Calculated properties

C₁₄H₂₀CoSi₂ (P2₁) was studied in r2SCAN+rVV10, where its electron mass (along a) equals 2.8 m_e and its electron mass (along b) equals 4.3 m_e.

K3BS3 (P21/c) (at 300 K) was studied in r2SCAN+rVV10, where its median free path (heat carriers) equals 5.0 nm, its median speed (heat carriers) equals 2.1 km/s and its median lifetime (heat carriers) equals 2.3 ps.

InZn₃Ba (I4mm) was studied in HSE06, where its lowest optical phonon at the zone centre (negative if imaginary) equals 41.82 cm⁻¹.

Ag3Sb4Te8 (C2/m) was studied in r2SCAN+rVV10, where its volume equals 29 Å³/atom.

Mg₃N₂ (R3̄c) was studied in r²SCAN, where its mean Bader basin volume (Mg) equals 5.4 Å³ and its mean Bader basin volume (N) equals 21.8 Å³.

Within HSE06, rocksaline MoMgN₂ ([112̄0] axis strained uniaxially by -0.8%) is found to have a calculated band gap of 1.3 eV.

CdI2-type HfS₂ ((0001) biaxial strain, ε = +1.5%) was studied in r2SCAN+D3(BJ), where its energy relative to the unstrained cell equals 5.237 meV/atom and its mean in-plane stress, positive in tension equals 2.573 GPa.

Within r2SCAN+rVV10, hexagonal CuAlO₂ (101̄0) on a cubic AgBr (100) substrate is found to have a work of separation of 0.54 J/m², a shortest distance across of 2.70 Å and an interface dipole of 0.05 eV.

Ag₂SiF₆ (C2/m) was studied in r²SCAN, where its density equals 5.08 g/cm³, its energy above competing phases equals -45 meV/atom and its cohesive energy equals 4.18 eV/atom.

Al₄CuNi₃ (P4/mmm) was studied in r²SCAN, where its mean Bader charge (Ni) equals -1.94 e, its mean Bader charge (Cu) equals -1.39 e and its mean Bader charge (Al) equals 1.80 e.

The V_Si× defect (site 3 of 5) in Ge₁₀Si₅C (P1) (32-atom supercell, referenced to the pure elements) was studied in LDA (remark: doubtful: it includes the strain energy of another functional's geometry), where its formation energy equals 2.5 eV.

AuAgO₂ (P2₁/c) was studied in G0W0 from r2SCAN (with r2SCAN's spin-orbit coupling added), where its calculated least direct gap by G0W0 with spin-orbit coupling equals 1.90 eV and its calculated excess of the least direct gap over the band gap by G0W0 with spin-orbit coupling equals 0.28 eV.

CuC₂N₃ (Cmcm) ((010) biaxial strain, ε = +2%) was studied in LDA (remark: doubtful: it relaxed to a cell whose proportions differ from the given one's by over 8%), where its calculated band gap equals 1.6 eV.

Within r²SCAN, ZnWHf₂ (P4/mmm) is found to have an interband ε2 (3 eV) of 18 and an interband ε2 (5 eV) of 12.

MgAg₂O₄ (I4₁/a) was studied in r²SCAN, where its field gradient Vzz (O) equals -13.0 ×10²¹ V/m², its field gradient's asymmetry (O) equals 0.44, its quadrupole coupling size (O) equals 8.06 MHz and its highest NQR line (O) equals 2.33 MHz.

MoNa₃O₃N (Pmn2₁) was studied in r²SCAN, where its largest longitudinal e equals 0.71 C/m², its largest longitudinal d equals 32.2 pC/N, its largest shear d equals 36.8 pC/N, its size of hydrostatic d equals 9.0 pC/N, its largest longitudinal g equals 408 mV m/N and its largest thickness coupling k2 equals 17.6 %.